DFT results

formula; symmetry; system; method; result
Ti3Se4; C2/m; (110) surface, ending in Se over Ti and Se; r2SCAN; sphere-integrated magnetisation of the outermost titanium atoms 0.38 Bohr magnetons
Mn3B4; Immm; (011) surface, ending in half a plane of Mn over Mn and B; r2SCAN; sphere-integrated magnetisation of the outermost manganese atoms 3.10 Bohr magnetons
(001) EuNiSi2 surface; Cmcm; terminated by EuNiSi2 over EuNiSi2; r2SCAN; sphere-integrated magnetisation of the outermost europium atoms 6.79 Bohr magnetons
CsFe2Se3; Cmcm; (130) surface, ending in Se over Se; r2SCAN+rVV10; sphere-integrated magnetisation of the outermost iron atoms 3.20 Bohr magnetons
(001) Ti2Bi surface; I4/mmm; terminated by Bi over Ti; r2SCAN; sphere-integrated magnetisation of the outermost titanium atoms 1.44 Bohr magnetons
(001) Sr2Cu(AsO4)2 surface; C2/m; terminated by O over O and Sr; r2SCAN; sphere-integrated magnetisation of the outermost copper atoms 0.67 Bohr magnetons
(10-11) O3-type NaTiS2 surface; -; terminated by half a plane of Na over S; r2SCAN; sphere-integrated magnetisation of the outermost titanium atoms 0.61 Bohr magnetons
(10-12) Sc2Fe3Si surface; P63/mmc; terminated by Sc over 2 Fe, Sc and Fe; r2SCAN; sphere-integrated magnetisation of the outermost iron atoms 2.71 Bohr magnetons
(101) SrMnSbF surface; P4/nmm; terminated by Sr over MnF; r2SCAN; sphere-integrated magnetisation of the outermost manganese atoms 4.20 Bohr magnetons
Ni7Ir; Fm-3m; (110) surface, ending in half a plane of Ni over Ni3Ir; r2SCAN; "sphere-integrated magnetisation of the outermost nickel atoms 0.91 Bohr magnetons; sphere-integrated magnetisation of the outermost iridium atoms 0.78 Bohr magnetons"
InV2O5; Cmcm; (023) surface, ending in O over O, O, O, In and V2O; r2SCAN; sphere-integrated magnetisation of the outermost vanadium atoms 1.33 Bohr magnetons
(0001) C14 Laves phase TiFe2 surface; -; terminated by half a plane of Fe over Ti; r2SCAN; "sphere-integrated magnetisation of the outermost iron atoms 2.93 Bohr magnetons; sphere-integrated magnetisation of the outermost titanium atoms 1.42 Bohr magnetons"